compound & space group & case & method & remark & result & experiment \\
\hline
non-crystalline silicon boron aluminum oxynitride (Si$_{0.89}$B$_{0.06}$Al$_{0.05}$O$_{0.873}$N$_{0.714}$) & - & - & r²SCAN+rVV10 & a learned potential made the glass & harmonic specific heat at 100 K 0.206 J/(g K); harmonic specific heat at 150 K 0.359 J/(g K); harmonic specific heat at 200 K 0.496 J/(g K); harmonic specific heat at 250 K 0.615 J/(g K); harmonic specific heat at 300 K 0.717 J/(g K); harmonic specific heat at 400 K 0.871 J/(g K) & - \\
Ba3Bi2O & Pbam & - & r²SCAN+rVV10 & - & number of electrons in occupied 2p states per O atom 5.3; occupied O 2p band center relative to the valence band maximum -2.64 eV & - \\
intermetallic FeCo$_{5}$ & P$\bar{6}$2m, #189 & - & RPA@PBEsol & doubtful: it includes the strain energy of another functional's geometry & formation energy from the elements 0.02 eV/atom & - \\
Pd2S3 & Pmmn & (001) surface & r²SCAN+rVV10 & - & E$_{vac}$ − E$_{VBM}$ 5.11 eV & - \\
intermetallic Y$_{3}$AuGa$_{3}$ & C2/m, #12 & - & r²SCAN & - & calculated band-gap energy 0.00 eV & - \\
intermetallic Ni$_{3}$Cu$_{2}$Zn$_{3}$ & Immm, #71 & - & r²SCAN & - & a 2.773 Å; cell parameter along the b axis 4.079 Å; unit cell dimension c 16.43 Å; D$_{calc}$ 8.922 g cm⁻³; average distance from each atom to its closest neighbor 2.459 Å & - \\
β-HNaO$_{4}$S & - & - & HSE06 & - & high-frequency relative permittivity 2.14; refr. index 1.46; n$_{max}$ − n$_{min}$ 0.031; normal-incidence reflectivity from ε$_{∞}$ 0.035; electronic polarizability α$_{e}$ 5.42 Å³ per formula unit & HNaO4S (triclinic, P-1): refractive index 1.459 (at 589 nm, single value) \\
intermetallic Rb$_{8}$Tl$_{11}$ & R$\bar{3}$c, #167 & - & r²SCAN & - & volume 43.5 Å3/atom & - \\
CoGe$_{2}$PdSi$_{2}$ & R3m, #160 & (11$\bar{2}$0) facet, 5.9 Å thin film & HSE06 & - & calculated band-gap energy 0.00 eV & - \\
NaPuGe2Br8 & P2/m & - & r²SCAN+rVV10 shifted to the HSE06 gap & - & long-wavelength limit of the optical refractive index n$_{∞}$ 2.04; high-frequency relative permittivity 4.18; refractive index at 589 nm 2.11; optical birefringence (λ → ∞) 0.050; optical birefringence at 589 nm 0.065; direct absorption edge (α = 1 μm⁻¹) 3.13 eV & - \\
Sr4NiFe3O12 & Im-3m & - & r²SCAN+U & - & Im ε$_{inter}$ at ħω = 0.5 eV 9.3; Im ε$_{inter}$ at ħω = 0.75 eV 8.2; Im ε$_{inter}$ at ħω = 1 eV 6.7; Im ε$_{inter}$ at ħω = 1.25 eV 6.0; Im ε$_{inter}$ at ħω = 1.5 eV 6.5; Im ε$_{inter}$ at ħω = 2 eV 3.7 & - \\
HfSn2 & Cmcm & - & r²SCAN & - & Im ε$_{inter}$ at ħω = 3 eV 23; Im ε$_{inter}$ at ħω = 5 eV 12 & - \\